DFT results

When CaSnSiO5 (space group C2/c) is calculated with r2SCANh, the E_f is -2.77 eV atom⁻¹.

We ran r2SCAN+U on Cr3O4 (chromium(II,III) oxide) (space group Immm) and found that its largest local moment is 2.72 μB, its spontaneous magnetization is 0.00 T, its abs((N_↑ − N_↓)/(N_↑ + N_↓)) at EF is 0.0 % and its ferromagnetic stabilization energy relative to the lowest competing magnetic order is -88 meV per magnetic atom.